First-principles data

kukharenkoite-(La) (Ba2La(CO3)3F), hole-type charge carriers
functional: r2SCAN + SOC
Seebeck coefficient at 900 K (doping 1e+18 per cm³): 709 μV/K
Seebeck coefficient at 900 K (doping 1e+19 per cm³): 511 μV/K
Seebeck coefficient at 900 K (doping 1e+20 per cm³): 313 μV/K
Seebeck coefficient at 900 K (doping 1e+21 per cm³): 125 μV/K

Cs2ZrCl6 in Fm-3m, electrons
functional: HSE06 + SOC
Seebeck coefficient at 900 K (doping 1e+18 per cm³): -818 μV/K
Seebeck coefficient at 900 K (doping 1e+19 per cm³): -619 μV/K
Seebeck coefficient at 900 K (doping 1e+20 per cm³): -420 μV/K
Seebeck coefficient at 900 K (doping 1e+21 per cm³): -221 μV/K

Ca4GeP4 in P42/nmc, CB electrons
functional: r2SCAN + SOC
remark: The undoped crystal's own electrons and holes change the coefficient by 10 μV/K or more up to 10¹⁸ per cm³ at 600 K and up to 10¹⁹ at 900 K, and the second set's often at heavier doping and lower temperature too. Those values hang on the gap, and on giving electrons and holes the same relaxation time. r2SCAN usually makes a gap too narrow. HSE06 gives these bands a gap of 0.79 eV
Seebeck coefficient at 900 K (doping 1e+18 per cm³): -116 μV/K
Seebeck coefficient at 900 K (doping 1e+19 per cm³): -202 μV/K
Seebeck coefficient at 900 K (doping 1e+20 per cm³): -172 μV/K

Cu2MgSiS4 in Pmn21, electrons
functional: r2SCAN + SOC
Seebeck coefficient at 900 K (doping 1e+18 per cm³): -660 μV/K
Seebeck coefficient at 900 K (doping 1e+19 per cm³): -465 μV/K
Seebeck coefficient at 900 K (doping 1e+20 per cm³): -286 μV/K
Seebeck coefficient at 900 K (doping 1e+21 per cm³): -133 μV/K

LaMoN3 in C2/c, CB electrons
functional: HSE06 + SOC
Seebeck coefficient at 900 K (doping 1e+18 per cm³): -777 μV/K
Seebeck coefficient at 900 K (doping 1e+19 per cm³): -579 μV/K
Seebeck coefficient at 900 K (doping 1e+20 per cm³): -381 μV/K
Seebeck coefficient at 900 K (doping 1e+21 per cm³): -186 μV/K

NaAlH4 in I41/a, holes
functional: r2SCAN + SOC
Seebeck coefficient at 900 K (doping 1e+18 per cm³): 856 μV/K
Seebeck coefficient at 900 K (doping 1e+19 per cm³): 658 μV/K
Seebeck coefficient at 900 K (doping 1e+20 per cm³): 459 μV/K
Seebeck coefficient at 900 K (doping 1e+21 per cm³): 261 μV/K

NdAlO3 in R-3c, CB electrons
functional: r2SCAN + SOC
Seebeck coefficient at 900 K (doping 1e+18 per cm³): -676 μV/K
Seebeck coefficient at 900 K (doping 1e+19 per cm³): -478 μV/K
Seebeck coefficient at 900 K (doping 1e+20 per cm³): -282 μV/K
Seebeck coefficient at 900 K (doping 1e+21 per cm³): -106 μV/K

Sn(NH2)2F2 in C2/m, hole-type charge carriers
functional: HSE06 + SOC
Seebeck coefficient at 900 K (doping 1e+18 per cm³): 773 μV/K
Seebeck coefficient at 900 K (doping 1e+19 per cm³): 574 μV/K
Seebeck coefficient at 900 K (doping 1e+20 per cm³): 376 μV/K
Seebeck coefficient at 900 K (doping 1e+21 per cm³): 173 μV/K

Ag2CdSnTe3S in Cm, hole-type charge carriers
functional: HSE06 + SOC
Seebeck coefficient at 900 K (doping 1e+18 per cm³): 106 μV/K
Seebeck coefficient at 900 K (doping 1e+19 per cm³): 426 μV/K
Seebeck coefficient at 900 K (doping 1e+20 per cm³): 261 μV/K
Seebeck coefficient at 900 K (doping 1e+21 per cm³): 119 μV/K

α-Sn in Fd-3m, hole-type charge carriers
functional: r2SCAN + SOC
remark: The undoped crystal's own electrons and holes change the coefficient by 10 μV/K or more up to 10¹⁹ per cm³ at 300 K, up to 10²⁰ at 600 K and up to 10²⁰ at 900 K, and the second set's often at heavier doping and lower temperature too. Those values, of which some even have their sign reversed, hang on the overlap, and on giving electrons and holes the same relaxation time. r2SCAN can close a real gap. HSE06 gives these bands no gap
Seebeck coefficient at 900 K (doping 1e+18 per cm³): -92 μV/K
Seebeck coefficient at 900 K (doping 1e+19 per cm³): -85 μV/K
Seebeck coefficient at 900 K (doping 1e+20 per cm³): 7 μV/K
Seebeck coefficient at 900 K (doping 1e+21 per cm³): 70 μV/K

2H-MoSeS, CB electrons
functional: HSE06 + SOC
Seebeck coefficient at 900 K (doping 1e+18 per cm³): -759 μV/K
Seebeck coefficient at 900 K (doping 1e+19 per cm³): -563 μV/K
Seebeck coefficient at 900 K (doping 1e+20 per cm³): -366 μV/K
Seebeck coefficient at 900 K (doping 1e+21 per cm³): -178 μV/K

Ba2Ag2HfSe5 in C2/m, hole-type charge carriers
functional: r2SCAN + SOC
remark: The undoped crystal's own electrons and holes change the coefficient by 10 μV/K or more up to 10¹⁸ per cm³ at 600 K and up to 10¹⁹ at 900 K, and the second set's often at heavier doping and lower temperature too. Those values, of which some even have their sign reversed, hang on the gap, and on giving electrons and holes the same relaxation time. r2SCAN usually makes a gap too narrow. HSE06 gives these bands a gap of 0.85 eV
Seebeck coefficient at 900 K (doping 1e+18 per cm³): -22 μV/K
Seebeck coefficient at 900 K (doping 1e+19 per cm³): 218 μV/K
Seebeck coefficient at 900 K (doping 1e+20 per cm³): 194 μV/K
Seebeck coefficient at 900 K (doping 1e+21 per cm³): 88 μV/K

Al4CO4 in Cmc21, CB electrons
functional: r2SCAN + SOC
Seebeck coefficient at 900 K (doping 1e+18 per cm³): -519 μV/K
Seebeck coefficient at 900 K (doping 1e+19 per cm³): -322 μV/K
Seebeck coefficient at 900 K (doping 1e+20 per cm³): -144 μV/K

Mg2InTaO6 in R3, hole-type charge carriers
functional: r2SCAN + SOC
Seebeck coefficient at 900 K (doping 1e+18 per cm³): 864 μV/K
Seebeck coefficient at 900 K (doping 1e+19 per cm³): 666 μV/K
Seebeck coefficient at 900 K (doping 1e+20 per cm³): 468 μV/K
Seebeck coefficient at 900 K (doping 1e+21 per cm³): 271 μV/K

HfNb(PO4)3 in R3c, hole-type charge carriers
functional: HSE06 + SOC
remark: The holes are so heavy that they may hop rather than move in bands, which the calculation assumes
Seebeck coefficient at 900 K (doping 1e+18 per cm³): 833 μV/K
Seebeck coefficient at 900 K (doping 1e+19 per cm³): 634 μV/K
Seebeck coefficient at 900 K (doping 1e+20 per cm³): 436 μV/K
Seebeck coefficient at 900 K (doping 1e+21 per cm³): 237 μV/K

Hg5Se4S in R3m, electrons
functional: r2SCAN + SOC
remark: The undoped crystal's own electrons and holes change the coefficient by 10 μV/K or more up to 10¹⁸ per cm³ at 300 K, up to 10¹⁹ at 600 K and up to 10¹⁹ at 900 K, and the second set's often at heavier doping and lower temperature too. Those values hang on the overlap, and on giving electrons and holes the same relaxation time. r2SCAN can close a real gap
Seebeck coefficient at 900 K (doping 1e+18 per cm³): -61 μV/K
Seebeck coefficient at 900 K (doping 1e+19 per cm³): -73 μV/K
Seebeck coefficient at 900 K (doping 1e+20 per cm³): -68 μV/K

tellurantimony (Sb2Te3), CB electrons
functional: r2SCAN + SOC
remark: The undoped crystal's own electrons and holes change the coefficient by 10 μV/K or more up to 10¹⁸ per cm³ at 300 K, up to 10¹⁹ at 600 K and up to 10²⁰ at 900 K, and the second set's often at heavier doping and lower temperature too. Those values, of which some even have their sign reversed, hang on the gap, and on giving electrons and holes the same relaxation time. r2SCAN usually makes a gap too narrow. HSE06 gives these bands a gap of 0.04 eV
Seebeck coefficient at 900 K (doping 1e+18 per cm³): 34 μV/K
Seebeck coefficient at 900 K (doping 1e+20 per cm³): -155 μV/K
Seebeck coefficient at 900 K (doping 1e+21 per cm³): -115 μV/K

Be2PN3 in Cmc21, hole-type charge carriers
functional: HSE06 + SOC
Seebeck coefficient at 900 K (doping 1e+18 per cm³): 754 μV/K
Seebeck coefficient at 900 K (doping 1e+19 per cm³): 556 μV/K
Seebeck coefficient at 900 K (doping 1e+20 per cm³): 362 μV/K
Seebeck coefficient at 900 K (doping 1e+21 per cm³): 195 μV/K

double perovskite Ba2ScNbO6 in Fm-3m, CB electrons
functional: HSE06 + SOC
Seebeck coefficient at 900 K (doping 1e+18 per cm³): -761 μV/K
Seebeck coefficient at 900 K (doping 1e+19 per cm³): -562 μV/K
Seebeck coefficient at 900 K (doping 1e+20 per cm³): -365 μV/K
Seebeck coefficient at 900 K (doping 1e+21 per cm³): -174 μV/K

ordered Mg0.5Cd0.5Te in P-4m2, CB electrons
functional: HSE06 + SOC
Seebeck coefficient at 900 K (doping 1e+18 per cm³): -403 μV/K
Seebeck coefficient at 900 K (doping 1e+19 per cm³): -215 μV/K
Seebeck coefficient at 900 K (doping 1e+20 per cm³): -91 μV/K

BiRuTe in P21/c, holes
functional: r2SCAN + SOC
remark: The undoped crystal's own electrons and holes change the coefficient by 10 μV/K or more up to 10¹⁹ per cm³ at 600 K and up to 10²⁰ at 900 K, and the second set's often at heavier doping and lower temperature too. Those values, of which some even have their sign reversed, hang on the gap, and on giving electrons and holes the same relaxation time. r2SCAN usually makes a gap too narrow. HSE06 gives these bands a gap of 0.76 eV
Seebeck coefficient at 900 K (doping 1e+18 per cm³): -54 μV/K
Seebeck coefficient at 900 K (doping 1e+19 per cm³): 31 μV/K
Seebeck coefficient at 900 K (doping 1e+20 per cm³): 274 μV/K
Seebeck coefficient at 900 K (doping 1e+21 per cm³): 146 μV/K

SrLa2HfO6 in R3, CB electrons
functional: r2SCAN + SOC
Seebeck coefficient at 900 K (doping 1e+18 per cm³): -677 μV/K
Seebeck coefficient at 900 K (doping 1e+19 per cm³): -480 μV/K
Seebeck coefficient at 900 K (doping 1e+20 per cm³): -291 μV/K
Seebeck coefficient at 900 K (doping 1e+21 per cm³): -146 μV/K

Sr2Sn(Se4)(OH)6·6H2O in P-1, holes
functional: HSE06 + SOC
Seebeck coefficient at 900 K (doping 1e+18 per cm³): 718 μV/K
Seebeck coefficient at 900 K (doping 1e+19 per cm³): 532 μV/K
Seebeck coefficient at 900 K (doping 1e+20 per cm³): 333 μV/K
Seebeck coefficient at 900 K (doping 1e+21 per cm³): 127 μV/K

Ca6TeSe5 in C2/m, hole-type charge carriers
functional: HSE06 + SOC
Seebeck coefficient at 900 K (doping 1e+18 per cm³): 624 μV/K
Seebeck coefficient at 900 K (doping 1e+19 per cm³): 427 μV/K
Seebeck coefficient at 900 K (doping 1e+20 per cm³): 235 μV/K
Seebeck coefficient at 900 K (doping 1e+21 per cm³): 83 μV/K

K2AgTaS4 in Fddd, electrons
functional: HSE06 + SOC
Seebeck coefficient at 900 K (doping 1e+18 per cm³): -771 μV/K
Seebeck coefficient at 900 K (doping 1e+19 per cm³): -572 μV/K
Seebeck coefficient at 900 K (doping 1e+20 per cm³): -374 μV/K
Seebeck coefficient at 900 K (doping 1e+21 per cm³): -176 μV/K

La6CrO12 in R-3, electrons
functional: r2SCAN + SOC
remark: The undoped crystal's own electrons and holes change the coefficient by 10 μV/K or more up to 10¹⁸ per cm³ at 600 K and up to 10²⁰ at 900 K, and the second set's often at heavier doping and lower temperature too. Those values, of which some even have their sign reversed, hang on the gap, and on giving electrons and holes the same relaxation time. r2SCAN usually makes a gap too narrow. HSE06 gives these bands a gap of 2.03 eV; The electrons are so heavy that they may hop rather than move in bands, which the calculation assumes
Seebeck coefficient at 900 K (doping 1e+18 per cm³): 467 μV/K
Seebeck coefficient at 900 K (doping 1e+19 per cm³): -73 μV/K
Seebeck coefficient at 900 K (doping 1e+20 per cm³): -423 μV/K
Seebeck coefficient at 900 K (doping 1e+21 per cm³): -233 μV/K

SrCaLaBiO6 in Pc, CB electrons
functional: r2SCAN + SOC
Seebeck coefficient at 900 K (doping 1e+18 per cm³): -710 μV/K
Seebeck coefficient at 900 K (doping 1e+19 per cm³): -512 μV/K
Seebeck coefficient at 900 K (doping 1e+20 per cm³): -318 μV/K
Seebeck coefficient at 900 K (doping 1e+21 per cm³): -146 μV/K

Al2SeS2 in I41md, hole-type charge carriers
functional: r2SCAN + SOC
Seebeck coefficient at 900 K (doping 1e+18 per cm³): 807 μV/K
Seebeck coefficient at 900 K (doping 1e+19 per cm³): 608 μV/K
Seebeck coefficient at 900 K (doping 1e+20 per cm³): 410 μV/K
Seebeck coefficient at 900 K (doping 1e+21 per cm³): 213 μV/K

WSb2O6 in P-1, CB electrons
functional: HSE06 + SOC
Seebeck coefficient at 900 K (doping 1e+18 per cm³): -620 μV/K
Seebeck coefficient at 900 K (doping 1e+19 per cm³): -421 μV/K
Seebeck coefficient at 900 K (doping 1e+20 per cm³): -223 μV/K
Seebeck coefficient at 900 K (doping 1e+21 per cm³): -46 μV/K

Rb2SiS3 in C2/m, holes
functional: HSE06 + SOC
Seebeck coefficient at 900 K (doping 1e+18 per cm³): 800 μV/K
Seebeck coefficient at 900 K (doping 1e+19 per cm³): 601 μV/K
Seebeck coefficient at 900 K (doping 1e+20 per cm³): 403 μV/K
Seebeck coefficient at 900 K (doping 1e+21 per cm³): 208 μV/K

Al10Si2O19 in Pm, CB electrons
functional: r2SCAN + SOC
Seebeck coefficient at 900 K (doping 1e+18 per cm³): -563 μV/K
Seebeck coefficient at 900 K (doping 1e+19 per cm³): -365 μV/K
Seebeck coefficient at 900 K (doping 1e+20 per cm³): -173 μV/K

Ba2ZnWO6 in Fm-3m, CB electrons
functional: HSE06 + SOC
Seebeck coefficient at 900 K (doping 1e+18 per cm³): -786 μV/K
Seebeck coefficient at 900 K (doping 1e+19 per cm³): -588 μV/K
Seebeck coefficient at 900 K (doping 1e+20 per cm³): -390 μV/K
Seebeck coefficient at 900 K (doping 1e+21 per cm³): -195 μV/K